Computed values

r2SCAN+rVV10 and r2SCAN predicts that HgRb₆S₄ (P6₃mc, no. 186) has a Fröhlich polaron constant α of conduction electrons of 1.96, an electron polaron binding energy E_p of 53 meV, an electron polaron effective mass of 0.52 m₀, a Fröhlich polaron coupling constant for holes of 7.20 and an average LO phonon energy of 26 meV.
r2SCAN gives Nb₄Sc₂Si₃C₃ (C2/c, no. 15) an electron occupation of the 2p subshell per carbon atom of 3.2 and an E_F-referenced center of mass of the occupied C 2p partial DOS of -3.99 eV.
r2SCAN+rVV10 gives HgBiTlCl₆ (P3̄1c, no. 163) a Bader volume averaged over Tl sites of 32.7 Å3, a Bader volume averaged over Bi sites of 20.5 Å3, a Bader volume averaged over Hg sites of 19.8 Å3 and a Bader volume averaged over Cl sites of 33.4 Å3.
PBEsol predicts that RuRh₆Cr (P4/mmm, no. 123) has a volume of 13.3 A^3/atom.